First-principles data

crystal, space group, theory, remark, result
Ga2ScIn3N6, #1, DFT-PBEsol, doubtful: it relaxed to a cell whose proportions differ from the given one's by over 8%, conventional cell volume 165.7 Å³; number of formula units Z 1
Cs7Th6Cl31, #148, r2SCAN+rVV10, -, "unit cell volume (hexagonal axes, Z = 3) 3905 Å³"
sphene (CaTiSiO5), #15, PBE0, -, unit cell volume 368.0 Å³; number of formula units Z 4
MnRh2Ga4, #123, DFT-HSE06, -, volume of the unit cell 106.6 Å³; number of formula units Z 1
MnCrHfO7, R-3, r2SCAN+U+rVV10, -, "cell volume V (hexagonal axes, Z = 6) 738.6 Å³"
MgZrPt2Al2, #164, DFT-r2SCAN, -, unit cell volume 100.3 Å³; number of atoms in the cell 6
Mg4HgS2Se3, #160, DFT-HSE06, -, volume of the unit cell (hexagonal axes) 764.0 Å³; number of formula units Z 3
Ca2ZnGe, #225, PET-OMat-S (machine-learned potential), -, unit cell volume (Z = 4) 390.9 Å³; volume per atom 24.43 Å³